Formula  Symmetry  Method  Remark  Total magnetic moment per formula unit [μB]
RbMnTe2  I-4m2  DFT (LDA)  -  3.94
CeB2C2  P4/mbm  DFT (PBEsol)  doubtful: the run may have ended in a false, metastable or unconverged electronic or spin state  0.00
KAgNpS3  Cmcm  DFT (r2SCAN)  -  3.0
TlAlTe2  I4/mcm  DFT (r2SCAN)  -  0.00
RbCeF5  C2/c  DFT (r2SCAN)  -  0.00
YTh2  P-3m1  r2SCAN+D4  -  0.00
MnWO4  C2  r2SCAN+U  -  0.00
PtAu2O5  Imma  DFT (r2SCAN)  the magnetic order is undecided  0.6